compound & symmetry & system & theory & result \\
\hline
KNF$_6$ & R$\bar{3}$m, #166 & - & r²SCAN & K 3p PDOS per atom integrated over occupied states 6.0; band center ε_3p − E$_{VBM}$ of occupied K states -9.24 eV; N 2p PDOS per atom integrated over occupied states 2.0; band center ε_2p − E$_{VBM}$ of occupied N states -7.05 eV; F 2p PDOS per atom integrated over occupied states 5.2; band center ε_2p − E$_{VBM}$ of occupied F states -1.80 eV \\
ScPdGe & P$\bar{6}$2m, #189 & - & r²SCAN & phonon cutoff energy 32 meV \\
In$_2$Ga$_2$Al$_3$As$_7$ & R3m, #160 & - & PET-OMat-S (machine-learned potential) & elastic stiffness coefficient c$_{44}$ 29.17 GPa; Poisson's ratio from the Hill-averaged bulk and shear moduli 0.262; empirically predicted hardness H$_V$ 5.004 GPa; longitudinal sound speed in the polycrystalline material 4.740 km s⁻¹; isotropic aggregate V$_S$ 2.693 km s⁻¹; θ$_D$ from elastic constants 303.6 K \\
Sn$_2$Se$_3$ & P$\bar{3}$m1, #164 & - & r²SCAN & calculated density 5.85 g cm⁻³; energy relative to competing phases 30 meV per atom; E$_{coh}$ per atom 3.23 eV per atom; D(E$_F$) 0.32 per eV per atom \\
CaSbO$_2$Cl & P2$_1$/m, #11 & - & r²SCAN & mean Sb-site bond distance (CN = 4) 2.105 Å \\
ordered GeSe$_{0.5}$Te$_{0.5}$ & R3m, #160 & $\mathrm{Bi_{Te}}$, 1 in 7 & r²SCAN & substitution energy E$_{sub}$ 1.05 eV \\
ordered Hg$_{0.5}$Cd$_{0.5}$S & P$\bar{4}$m2, #115 & - & HSE06+SOC & intrinsic a-axis conductivity per unit relaxation time (σ$_a$/τ) at T = 900 K 0.0039 ×10¹⁸ per Ω m s; c-axis electrical conductivity per relaxation time σ/τ of the undoped material at 900 K 0.0038 ×10¹⁸ per Ω m s \\
anti-CdI2-type Ti$_2$O & P$\bar{3}$m1, #164 & $\mathrm{Bi_{Ti}}$, 1 in 18 & PBEsol+DMFT & largest long-lived d-shell local moment in the paramagnetic state 0.161 μ_B; maximum equal-time d-shell moment 1.596 μ_B \\